Simulation summary

Task: estimate the DFT (r2SCAN) result for Sc5CoPd4 (No. 123).
Answer: wavelength of the reflectance dip 420 nm and reflectance at the dip minimum 30 %

Task: estimate the DFT (r2SCAN) result for Ca2BiPdO6 (No. 14).
Answer: wavelength of the reflectance dip 610 nm and reflectance at the dip minimum 22 %

Task: estimate the DFT (r2SCAN) result for MgZrSn (No. 62).
Answer: wavelength of the reflectance dip 550 nm and reflectance at the dip minimum 47 %

Q: What does DFT (r2SCAN) give for La2IrCu (Amm2)?
A: The wavelength of the reflectance dip is 420 nm and the reflectance at the dip minimum is 50 %.

Task: estimate the DFT (r2SCAN) result for Sc2Pt (Pnma).
Answer: wavelength of the reflectance dip 390 nm and reflectance at the dip minimum 36 %

Q: What does r²SCAN+rVV10 give for Rb2Pt2Cd (No. 166)?
A: The wavelength of the reflectance dip is 390 nm and the reflectance at the dip minimum is 24 %.

Q: What does DFT (r2SCAN) give for AgSeS (No. 10)?
A: The wavelength of the reflectance dip is 560 nm and the reflectance at the dip minimum is 10 %.

Q: What does r²SCAN+rVV10 give for Ba2CuS3 (No. 71)?
A: The wavelength of the reflectance dip is 720 nm and the reflectance at the dip minimum is 15 %.